First-principles data

Y2Cu3Sn6 (I4mm) / r2SCAN / energy above hull: 36 meV/atom / cohesive energy: 3.93 eV/atom / states at Fermi level: 0.28 per eV per atom / unenhanced Sommerfeld coefficient: 7.3 mJ/(mol K²) / density: 7.28 g/cm³ / formation energy with spin-orbit coupling: -0.341 eV/atom
Y2Ni2Si3 (Cmcm) / r2SCAN / energy above hull: 77 meV/atom / cohesive energy: 5.32 eV/atom / states at Fermi level: 0.45 per eV per atom / unenhanced Sommerfeld coefficient: 7.42 mJ/(mol K²) / density: 5.47 g/cm³
orthorhombic Ca2Rh2Ge (Fdd2) / r2SCAN / energy above hull: 13 meV/atom / cohesive energy: 4.48 eV/atom / states at Fermi level: 0.40 per eV per atom / unenhanced Sommerfeld coefficient: 4.75 mJ/(mol K²) / density: 5.70 g/cm³
monoclinic Ce5Mg8Ge8 (C2/m) / r2SCAN / energy above hull: 2 meV/atom / cohesive energy: 3.72 eV/atom / states at Fermi level: 0.25 per eV per atom / unenhanced Sommerfeld coefficient: 12.6 mJ/(mol K²) / density: 4.93 g/cm³
rhombohedral CaY4Se5 (R-3m) / r2SCAN / energy above hull: 1 meV/atom / cohesive energy: 5.19 eV/atom / states at Fermi level: 0.37 per eV per atom / unenhanced Sommerfeld coefficient: 8.6 mJ/(mol K²) / density: 5.41 g/cm³
monoclinic CaPdUSe3 (P21/m) / r2SCAN / energy above hull: 63 meV/atom / cohesive energy: 4.72 eV/atom / states at Fermi level: 0.24 per eV per atom / unenhanced Sommerfeld coefficient: 3.42 mJ/(mol K²) / density: 6.98 g/cm³ / formation energy with spin-orbit coupling: -1.507 eV/atom
tetragonal Mg5PdAl (P4/mmm) / r2SCAN / energy above hull: 71 meV/atom / cohesive energy: 2.54 eV/atom / states at Fermi level: 0.34 per eV per atom / unenhanced Sommerfeld coefficient: 5.60 mJ/(mol K²) / density: 2.97 g/cm³
tetragonal Sr2ScAg3Sn4 (P-4m2) / r2SCAN / energy above hull: 36 meV/atom / cohesive energy: 3.40 eV/atom / states at Fermi level: 0.34 per eV per atom / unenhanced Sommerfeld coefficient: 8.1 mJ/(mol K²) / density: 6.46 g/cm³ / formation energy with spin-orbit coupling: -0.474 eV/atom
tetragonal LaPt2GaAl (P4/nmm) / r2SCAN / energy above hull: 6 meV/atom / cohesive energy: 5.48 eV/atom / states at Fermi level: 0.85 per eV per atom / unenhanced Sommerfeld coefficient: 9.95 mJ/(mol K²) / density: 10.68 g/cm³ / formation energy with spin-orbit coupling: -1.124 eV/atom
monoclinic Ni8ZnSi2 (C2/m) / r2SCAN / energy above hull: 64 meV/atom / cohesive energy: 4.67 eV/atom / states at Fermi level: 0.60 per eV per atom / unenhanced Sommerfeld coefficient: 15.6 mJ/(mol K²) / density: 8.30 g/cm³
ScRhCuAu (Pmmm) / r2SCAN / energy above hull: 0.0 meV/atom / cohesive energy: 4.84 eV/atom / states at Fermi level: 0.12 per eV per atom / unenhanced Sommerfeld coefficient: 1.16 mJ/(mol K²) / density: 11.14 g/cm³ / formation energy with spin-orbit coupling: -0.661 eV/atom
orthorhombic Ag3In2Sn (Cmcm) / r2SCAN / energy above hull: 69 meV/atom / cohesive energy: 2.76 eV/atom / states at Fermi level: 0.37 per eV per atom / unenhanced Sommerfeld coefficient: 5.28 mJ/(mol K²) / density: 8.47 g/cm³ / formation energy with spin-orbit coupling: 0.020 eV/atom